rhombohedral CoPt2Cu2 [#166] was studied in EAM (force field), where its volume of the unit cell (hexagonal axes) equals 190.1 Å³ and its number of atoms in the cell equals 15. NaNiAsO4 [R-3] was studied in r2SCAN meta-GGA, where its unit cell volume (hexagonal axes) equals 558.2 Å³ and its number of formula units Z equals 6. Within PBE+U, orthorhombic Mn3Ni2O7 [#63] is found to have a unit-cell volume (48 atoms) of 521.3 Å³. monoclinic Zr2W2N3 [#12] was studied in HSE06 hybrid DFT, where its cell volume (Z = 2) equals 170.9 Å³. MnPtO4 [I41md] was studied in r2SCAN meta-GGA, where its cell volume equals 241.2 Å³ and its number of formula units Z equals 4. monoclinic PbTi4O9 [#5] was studied in r2SCAN meta-GGA, where its volume of the unit cell equals 384.5 Å³, its number of formula units Z equals 2 and its volume per atom equals 13.73 Å³. orthorhombic CaAuAs [#36] was studied in PET-OMat-S+D3(BJ) (machine-learned potential), where its unit-cell volume (Z = 4) equals 258.0 Å³. Within optB88-vdW, orthorhombic YIn [#63] is found to have a volume of the conventional unit cell of 221.4 Å³, a number of atoms in the cell of 8 and a volume per atom of 27.67 Å³. Within r2SCAN meta-GGA, cubic barium orthotellurate (Ba3TeO6) [#225] is found to have a unit cell volume of 690.0 Å³ and a number of atoms in the cell of 40. monoclinic YSc2InGa2N6 [#8] was studied in PET-OMat-S (machine-learned potential), where its cell volume equals 285.4 Å³, its number of atoms in the cell equals 24 and its volume per atom equals 11.89 Å³. Within HSE06 hybrid DFT, Ti2ZnN [Cmcm] is found to have a volume of the unit cell (Z = 4) of 201.0 Å³ and a volume per atom of 12.56 Å³. orthorhombic HfTiSnSiO8 [#47] was studied in GGA-PBEsol, where its unit cell volume equals 130.7 Å³ and its number of formula units Z equals 1. Within r2SCAN meta-GGA, MgPd5Si [P4/mmm] is found to have a unit cell volume of 106.8 Å³ and a number of atoms in the cell of 7. Within r2SCAN meta-GGA, Ga9Ge2SiBiAs5 [Cm] is found to have a cell volume V of 847.8 Å³ and a number of atoms in the cell of 36. monoclinic Zr2Nb4Mn12Ga9C9 [#12] was studied in r2SCAN meta-GGA, where its unit cell volume (72 atoms) equals 884.9 Å³. L10 CoNi was studied in EAM (force field), where its cell volume equals 23.96 Å³ and its number of formula units Z equals 1.